CoNi2Hg (space group P4/mmm), on the lattice of CoNi2Zn | PBEsol+DMFT | Sommerfeld constant: 49.72 mJ/(mol K²)
NbMoCo (space group P3m1) | PBEsol+DMFT | Sommerfeld constant: 11.718 mJ/(mol K²)
CoGe (space group Pnma) | PBEsol+DMFT | Sommerfeld constant: 5.448 mJ/(mol K²)
Cd2LaRh (space group Cmcm), +2% uniaxial strain along [010] | PBEsol+DMFT | Sommerfeld constant: 5.772 mJ/(mol K²)
TiCo4Ge3 (space group I4/mmm) | PBEsol+DMFT | Sommerfeld constant: 48.232 mJ/(mol K²)
ordered Sr1.5Ca1.5V2O7 (space group Cmmm) | PBEsol+DMFT | Sommerfeld constant: 15.61 mJ/(mol K²)
YTi2N3 (space group I4/mmm), on the lattice of YZr2N3 | PBEsol+DMFT | Sommerfeld constant: 8.016 mJ/(mol K²)
TiW2Se4Te2 (space group P3m1) | PBEsol+DMFT | Sommerfeld constant: 9.990 mJ/(mol K²)
NiAs-type TiTe, at 3 GPa | PBEsol+DMFT | Sommerfeld constant: 5.340 mJ/(mol K²)
TiVZn4 (space group P4/mmm) | PBEsol+DMFT | Sommerfeld constant: 11.940 mJ/(mol K²)
Ni4Au3Al (space group Fmmm) | PBEsol+DMFT | Sommerfeld constant: 8.512 mJ/(mol K²)
TcPt3O6 (space group Cmmm), +3% biaxial strain in the (010) plane, other dimensions held | PBEsol+DMFT | Sommerfeld constant: 7.19 mJ/(mol K²)
ScCo4Zn (space group F-43m), +1.5% uniaxial strain along [111] | PBEsol+DMFT | Sommerfeld constant: 67.74 mJ/(mol K²)
HfZrMoIr (110) (space group F-43m), 4.6 Å film | PBEsol+DMFT | Sommerfeld constant: 12.700 mJ/(mol K²)
YRu (space group P63/mmc) | PBEsol+DMFT | Sommerfeld constant: 2.136 mJ/(mol K²)
TiAlCu3 (space group R3m), R3m order with 57% unlike pairs | PBEsol+DMFT | Sommerfeld constant: 11.060 mJ/(mol K²)